- Pd5Cu2Ga [P4/mmm]: DFT (r2SCAN) volume of the conventional unit cell (Z = 1) 111.5 Å³
- GeWO₄ [P2₁3, cubic]: DFT (r2SCAN) unit cell volume 387.1 Å³, number of formula units Z 4
- Ta₂V₃Ge [R3̄m, rhombohedral]: WC conventional cell volume (hexagonal axes, Z = 3) 264.2 Å³
- Sr₂IrCoSi₂ [P4̄m2, tetragonal]: DFT (r2SCAN) cell volume 143.5 Å³, number of atoms in the cell 6
- GeSi₃O₈ [C2/m, monoclinic]: LAK conventional cell volume 197.6 Å³, number of formula units Z 2, volume per atom 8.233 Å³
- EuRu₂P₂ [I4/mmm, tetragonal]: DFT (r2SCAN) conventional cell volume (10 atoms) 173.8 Å³
- Mn₃B₄ [Immm, orthorhombic]: PET-OMat (a learned potential that was trained on PBE), at its own relaxed structure and not DFT's unit cell volume (Z = 2) 110.6 Å³, volume per atom 7.900 Å³
- Ru₃Te₅ [Cmc2₁, orthorhombic]: r²SCAN+rVV10 cell volume V 709.4 Å³, number of formula units Z 4, volume per atom 22.17 Å³
- Ba2CuO3 [Immm]: hybrid DFT (HSE06) volume of the unit cell (Z = 2) 203.8 Å³
- α-SnS: MS1 (remark: doubtful: the cell may not be fully relaxed) volume of the conventional unit cell 201.7 Å³, number of formula units Z 4
- Na₂ZrF₆ [P2₁/c, monoclinic]: DFT (r2SCAN) unit cell volume (36 atoms) 473.4 Å³
- HfNF [R3̄m, rhombohedral]: DFT (PBEsol) cell volume (hexagonal axes) 205.5 Å³, number of formula units Z 6